| Compound | Space group | Method | Remark | Result |
|---|---|---|---|---|
| SnGe2N4 | Pm | MACE-MPA-0 (machine-learned potential) | - | volume of the unit cell 197.2 Å³; number of formula units Z 2 |
| MnCo | Pnma | r2SCAN+rVV10 | - | volume of the unit cell (8 atoms) 79.97 Å³ |
| Ag3AuSe2 | R32 | r2SCAN meta-GGA | - | volume of the unit cell (hexagonal axes) 401.3 Å³; number of atoms in the cell 18 |
| Nb3TiZr4Ge4 | I-42m | r2SCAN+SOC | - | volume of the unit cell 444.7 Å³; number of formula units Z 2 |
| Ti2SrPbO6 | P4mm | SevenNet-l3i5 (machine-learned potential) | - | volume of the unit cell (Z = 1) 126.5 Å³ |
| Sn4BiNa11O16 | P2 | r2SCAN+rVV10 | - | volume of the unit cell 387.5 Å³; number of atoms in the cell 32 |
| GeSi5N8 | I-4 | GFN1-xTB (tight binding) | - | volume of the unit cell 298.2 Å³; number of atoms in the cell 28 |
| Os3MnHf2 | R-3m | r2SCAN meta-GGA | - | volume of the unit cell (hexagonal axes) 291.2 Å³; number of formula units Z 3; volume per atom 16.18 Å³ |
| PtTe5 | P21/m | r2SCAN+rVV10 | - | volume of the unit cell 731.0 Å³; number of formula units Z 4 |
| Ni2PtTi | P4/mmm | r2SCAN meta-GGA | - | volume of the unit cell 50.73 Å³; number of formula units Z 1 |
| Zn3Mn2FeSn6N12 | I-4 | r2SCAN meta-GGA | - | volume of the unit cell (Z = 2) 657.6 Å³; volume per atom 13.70 Å³ |
| Ga10La3Li | Pmmm | r2SCAN+rVV10 | - | volume of the unit cell 289.4 Å³; number of formula units Z 1; volume per atom 20.67 Å³ |
| Mg2Pd3In3 | P63/mcm | r2SCAN meta-GGA | - | volume of the unit cell (Z = 2) 296.6 Å³ |
| Pd2Rb3CsH8 | P-4 | DFT-LDA | - | volume of the unit cell 276.1 Å³; number of formula units Z 1 |
| TaSi2C3 | P3m1 | DFT (PBE) | - | volume of the unit cell 141.5 Å³; number of formula units Z 2; volume per atom 11.79 Å³ |
| SnNaP | P4/nmm | r2SCAN meta-GGA | - | volume of the unit cell 160.3 Å³; number of formula units Z 2 |
| D022 titanium trialuminide | - | EAM (force field) | doubtful: it relaxed to a cell whose proportions differ from the given one's by over 8% | volume of the unit cell 136.6 Å³; number of atoms in the cell 8; volume per atom 17.08 Å³ |
| scheelite-type BaWO4 | I41/a | PBE0 | - | volume of the unit cell (24 atoms) 406.3 Å³ |
| PtAcP | P63/mmc | r2SCAN meta-GGA | - | volume of the unit cell 136.9 Å³; number of atoms in the cell 6 |
| SrCaHf2O6 | Fm-3m | MACE-MPA-0 (machine-learned potential) | - | volume of the unit cell 560.0 Å³; number of atoms in the cell 40 |
| ZnMg3Cd2Se6 | P1 | vdW-DF-cx | - | volume of the unit cell (Z = 1) 323.3 Å³; volume per atom 26.94 Å³ |
| HfTiTa4O8N4 | P21 | HSE06 hybrid DFT | - | volume of the unit cell (36 atoms) 381.2 Å³ |
| Ti3Ge | Pm-3m | DFT (PBEsol) | - | volume of the unit cell (Z = 1) 62.05 Å³ |
| Ba2Hf2(O2)F10 | C2/m | r2SCAN+rVV10 | - | volume of the unit cell (Z = 2) 450.9 Å³; volume per atom 14.09 Å³ |